We ran PBEsol on W4V9 (R-3m) and found that its cell volume (hexagonal axes, 39 atoms) is 540.6 Å³.

We ran PET-OMAD-S (machine-learned potential) on orthorhombic calcium dichloride (Pnnm) and found that its unit cell volume is 166.0 Å³, its number of atoms in the cell is 6 and its volume per atom is 27.66 Å³.

When Sn2PbBaSe6 (P4/mmm) is calculated with PET-OMat-S (machine-learned potential), the volume of the unit cell is 302.5 Å³, the number of atoms in the cell is 10 and the volume per atom is 30.25 Å³.

When Ta2MoC2 (P4/nmm) is calculated with r2SCAN, the cell volume (20 atoms) is 242.8 Å³.

We ran r2SCAN+rVV10 on NaTlSeS2 (Cmc21) and found that its volume of the conventional unit cell is 488.4 Å³ and its number of atoms in the cell is 20.

When AgPtCa2 (Fm-3m) is calculated with r2SCAN+rVV10, the cell volume (Z = 4) is 353.8 Å³ and the volume per atom is 22.11 Å³.

We ran LDA on ZnPo (F-43m) and found that its unit cell volume is 247.8 Å³ and its number of atoms in the cell is 8.

When SiSn (R3m) is calculated with PBEsol, the unit-cell volume (hexagonal axes) is 1124 Å³ and the number of formula units Z is 21.

We ran r2SCAN+rVV10 on RhTeCl (P-3m1) and found that its volume of the unit cell (6 atoms) is 139.9 Å³ and its volume per atom is 23.31 Å³.

We ran PBEsol on Pb6Zn2S3Se5 (Pm) and found that its volume of the unit cell is 423.5 Å³ and its number of formula units Z is 1.

When Ba2Sr2AsBiO (Imm2) is calculated with r2SCAN+D3(BJ)-ATM, the volume of the unit cell (Z = 2) is 454.2 Å³ and the volume per atom is 32.44 Å³.

When Pd2PrGe (Pnma) is calculated with r2SCAN, the volume of the conventional unit cell is 311.2 Å³ and the number of atoms in the cell is 16.

We ran PBE on Al9Ni2Sr (P6/mmm) and found that its cell volume V is 213.4 Å³ and its number of atoms in the cell is 12.

We ran r2SCAN on CuBa2TeO6 (I4/mmm) and found that its unit cell volume is 272.6 Å³, its number of atoms in the cell is 20 and its volume per atom is 13.63 Å³.

When HfCdY2Rb4O8 (P312) is calculated with r2SCAN+rVV10, the unit cell volume is 775.2 Å³ and the number of formula units Z is 3.

When CuPt-ordered In2AsSb (R3m) is calculated with PET-MAD-S 1.6 (machine-learned potential), the cell volume (hexagonal axes) is 379.0 Å³ and the number of formula units Z is 3.